Simulation summary

With r2SCAN, we obtain for NiGaSn (F-43m) a volume of the conventional unit cell (12 atoms) of 206.4 Å³.
With PET-OMat-S (machine-learned potential), we obtain for Pd4Ni (Fmmm) a volume of the conventional unit cell (20 atoms) of 289.2 Å³.
Calculations on hexagonal close-packed Y with r2SCAN yield a volume of the conventional unit cell (2 atoms) of 66.99 Å³.
With PET-OMat-S (machine-learned potential), we obtain for Rh3Pt4 (#69) a volume of the conventional unit cell of 418.3 Å³ and a number of atoms in the cell of 28.
With PBEsol, we obtain for TiSiO4 (I41/a) (remark: doubtful: it relaxed to a cell whose proportions differ from the given one's by over 8%) a volume of the conventional unit cell (Z = 4) of 211.1 Å³.
Calculations on Mg5Au (#65) with r2SCAN yield a volume of the conventional unit cell of 240.8 Å³ and a number of atoms in the cell of 12.
With PBEsol, we obtain for WInO4 (#14) a volume of the conventional unit cell of 145.7 Å³, a number of atoms in the cell of 12 and a volume per atom of 12.14 Å³.
Calculations on Rb2SrCaP2 (#115) with BEEF-vdW yield a volume of the conventional unit cell of 216.3 Å³ and a number of formula units Z of 1.
Calculations on Y3Sc3FeP2 (Amm2) with LDA yield a volume of the conventional unit cell (18 atoms) of 353.0 Å³ and a volume per atom of 19.61 Å³.
With r²SCAN+rVV10+SOC, we obtain for K2PbF2Cl2 (#139) a volume of the conventional unit cell (Z = 2) of 361.2 Å³.
With SevenNet-0 (machine-learned potential), we obtain for BaSrHfZrO6 (#129) a volume of the conventional unit cell of 296.0 Å³, a number of formula units Z of 2 and a volume per atom of 14.80 Å³.
Calculations on Li3UO4 (I4/mmm) with r2SCAN yield a volume of the conventional unit cell of 167.0 Å³, a number of formula units Z of 2 and a volume per atom of 10.44 Å³.
With rVV10, we obtain for BiTlSe3 (R3m) a volume of the conventional unit cell (hexagonal axes, 15 atoms) of 432.8 Å³.
Calculations on SnSi3Ge4 (Cm) with PBEsol yield a volume of the conventional unit cell of 367.0 Å³, a number of formula units Z of 2 and a volume per atom of 22.94 Å³.
With PBE+U, we obtain for Fe2OCl4 (#36) a volume of the conventional unit cell of 816.2 Å³ and a number of formula units Z of 4.
With PBEsol, we obtain for MgS2 (#205) a volume of the conventional unit cell (Z = 4) of 222.9 Å³ and a volume per atom of 18.57 Å³.
With r2SCAN, we obtain for Ba2Fe3O7 (#113) a volume of the conventional unit cell of 388.1 Å³ and a number of formula units Z of 2.
Calculations on Ge2CdS2Te (#164) with r2SCAN yield a volume of the conventional unit cell (Z = 1) of 133.3 Å³.
Calculations on W2MoReS8 (#187) with GFN1-xTB (tight binding) (remark: doubtful: it relaxed to a cell whose proportions differ from the given one's by over 8%) yield a volume of the conventional unit cell of 207.3 Å³ and a number of atoms in the cell of 12.
Calculations on Pt8Zr (#139) with SOGGA yield a volume of the conventional unit cell (Z = 2) of 274.3 Å³.
With PBE, we obtain for CaCdHg6S8 (P-42m) a volume of the conventional unit cell (16 atoms) of 438.5 Å³.
Calculations on HfTaSi (#69) with PBE yield a volume of the conventional unit cell (Z = 8) of 415.3 Å³ and a volume per atom of 17.31 Å³.
Calculations on PbZrO3 (#148) with r²SCAN+rVV10 yield a volume of the conventional unit cell (hexagonal axes, 30 atoms) of 492.9 Å³.
Calculations on InAl2PAs2 (#119) with LDA yield a volume of the conventional unit cell (12 atoms) of 276.2 Å³.
With LDA, we obtain for NbPd (#129) a volume of the conventional unit cell of 63.34 Å³ and a number of atoms in the cell of 4.
Calculations on LiAl2B6 (#191) with HSE06 yield a volume of the conventional unit cell (9 atoms) of 74.71 Å³.
With rMS-RPBEl, we obtain for Tl2CdGeSe4 (#121) a volume of the conventional unit cell of 470.7 Å³ and a number of atoms in the cell of 16.
Calculations on Tl4Ca8FeTiTa10O39 (#1) with r2SCAN yield a volume of the conventional unit cell (63 atoms) of 888.9 Å³.
Calculations on Co2VGa (#225) with r2SCAN yield a volume of the conventional unit cell of 186.9 Å³ and a number of formula units Z of 4.
With r2SCAN, we obtain for SrPt2Si2 (#129) a volume of the conventional unit cell (Z = 2) of 183.3 Å³ and a volume per atom of 18.33 Å³.
With PBEsol, we obtain for Y4O (#221) a volume of the conventional unit cell (5 atoms) of 116.3 Å³.
With HISS, we obtain for Mo4Ag (I4/m) a volume of the conventional unit cell (Z = 2) of 157.0 Å³.